{"formula": "monoclinic Cu2As2Se5", "sg": "C2/m", "xc": "r2SCAN+rVV10", "vibrational free energy (50 K) [meV/atom]": 24, "vibrational free energy (100 K) [meV/atom]": 17, "vibrational free energy (200 K) [meV/atom]": -8, "vibrational free energy (298 K) [meV/atom]": -46, "vibrational free energy (600 K) [meV/atom]": -203, "vibrational free energy (1000 K) [meV/atom]": -471}